Computed values

Compound; Space group; Case; Functional; Remark; Result
MnCoPt6; C2/m; -; r2SCAN; -; "manganese 3d occupation number per atom 5.5; EF-referenced center of mass of the occupied Mn 3d partial DOS -2.83 eV; cobalt 3d occupation number per atom 7.5; EF-referenced center of mass of the occupied Co 3d partial DOS -2.89 eV; platinum 5d occupation number per atom 9.0; EF-referenced center of mass of the occupied Pt 5d partial DOS -3.48 eV"
aluminum nitride; -; nearest-neighbor Li_Al–Li_Al pair; HSE06; "Li_Al–Li_Al(-4) may not be converged; Li_Al–Li_Al can rearrange into a lower defect; shallow levels aren't counted"; lower limit of the stable charge-state range -4 e